Calculated properties

crystal, symmetry, theory, computed band-gap energy (incl. SOC) [eV]
Zn7Au2Pt, P3m1, r2SCAN, 0.00